Simulation summary

According to r2SCAN+rVV10, rhombohedral Tl$_{2}$BaS$_{2}$ (space group R$\bar{3}$m) has a heat of formation of -1.2 eV/atom. According to r2SCAN meta-GGA, Fe5Co3 (space group P4/mmm) has a heat of formation of -0.2 eV/atom. According to r2SCAN meta-GGA, ZrTiSi2N4O2 (space group P1) (1 + 1 superlattice) has a heat of formation of -2.0 eV/atom. At the HSE06 hybrid DFT level, Ca3GeS4 (space group R3m) shows a heat of formation of -1.8 eV/atom. According to r2SCAN meta-GGA, monoclinic NaCaRh$_{2}$In$_{2}$ (space group P2$_{1}$/m) has a heat of formation of -0.4 eV/atom. According to HSEsol, CsBi2Br7 (space group P-1) has a heat of formation of -1.0 eV/atom. According to r2SCAN meta-GGA, tetragonal LuNbO$_{4}$ (space group I4$_{1}$/amd) (remark: doubtful: it includes the strain energy of another functional's geometry) has a heat of formation of -3.2 eV/atom. According to r2SCAN meta-GGA, tetragonal CsTl$_{4}$F$_{5}$ (space group P4/n) has a heat of formation of -2.0 eV/atom. According to r2SCAN meta-GGA, Zr2N (space group P-3m1) has a heat of formation of -1.3 eV/atom. At the r2SCAN meta-GGA level, trigonal LiGa$_{2}$S$_{2}$Br (space group P3m1) shows a heat of formation of -1.0 eV/atom. According to r2SCAN meta-GGA, tetragonal MgAlSi (space group P4/nmm) has a heat of formation of 0.0 eV/atom. According to HSE06 hybrid DFT, defect chalcopyrite HgIn$_{2}$Se$_{4}$ has a heat of formation of -0.6 eV/atom. According to r2SCAN meta-GGA, tetragonal CoNi$_{2}$Pt (space group P4/mmm) has a heat of formation of -0.1 eV/atom. According to HSE06 hybrid DFT, KAlSiS4 (space group I-4) has a heat of formation of -1.1 eV/atom. According to r2SCAN+rVV10, orthorhombic K$_{2}$Pd$_{3}$Te$_{4}$ (space group Fmmm) has a heat of formation of -0.7 eV/atom. At the DFT-LDA level, tetragonal ordered In$_{0.25}$Ga$_{0.5}$Al$_{0.25}$As (space group P$\bar{4}$2m) shows a heat of formation of -0.3 eV/atom. According to r2SCAN meta-GGA, ScMoGe (space group I4/mmm) has a heat of formation of -0.6 eV/atom. According to DFT (PBEsol), trigonal HfMoCO (space group P3m1) has a heat of formation of -1.0 eV/atom. According to r2SCAN meta-GGA, cubic CaC$_{6}$ (space group Pm$\bar{3}$m) has a heat of formation of 2.0 eV/atom. At the r2SCAN meta-GGA level, CaHgSn2O6 (space group Pmn21) shows a heat of formation of -1.9 eV/atom. At the r2SCAN meta-GGA level, trigonal Ru$_{2}$CuBe$_{3}$ (space group P$\bar{3}$m1) (no spin) shows a heat of formation of -0.2 eV/atom. At the PBEsol+D3 level, a sheet of In$_{2}$Te$_{3}$ (remark: doubtful: it includes the strain energy of another functional's geometry) shows a heat of formation of -0.2 eV/atom. According to r2SCAN meta-GGA, hexagonal NiPtO$_{2}$ (space group P6$_{3}$/mmc) has a heat of formation of -0.9 eV/atom. At the r2SCAN meta-GGA level, orthorhombic CaY$_{2}$Pd (space group Cmcm) shows a heat of formation of -0.4 eV/atom. According to r2SCAN meta-GGA, tetragonal Ba$_{3}$Mo$_{2}$O$_{5}$N$_{2}$ (space group I4/mmm) has a heat of formation of -2.2 eV/atom. According to r2SCAN meta-GGA, hexagonal Nb$_{2}$CN (space group P$\bar{6}$m2) has a heat of formation of -1.0 eV/atom. According to r2SCAN+U, monoclinic LiNi$_{3}$FeO$_{5}$ (space group Cm) has a heat of formation of -1.5 eV/atom. At the PET-OMat-S (machine-learned potential) level, monoclinic GeSi$_{2}$N$_{4}$ (space group Cc) shows a heat of formation of -0.7 eV/atom. At the DFT (PBE) level, cubic MgCu$_{2}$Ga (space group Fm$\bar{3}$m) shows a heat of formation of -0.1 eV/atom. At the r2SCAN meta-GGA level, orthorhombic Ag$_{2}$VO$_{4}$ (space group Cmcm) shows a heat of formation of -1.3 eV/atom. At the r2SCAN meta-GGA level, tetragonal K$_{2}$NaVO$_{4}$ (space group I$\bar{4}$) shows a heat of formation of -2.3 eV/atom. According to r2SCAN meta-GGA, rhombohedral Pr$_{2}$MgAu$_{5}$Hg$_{2}$ (space group R$\bar{3}$m) has a heat of formation of -0.6 eV/atom.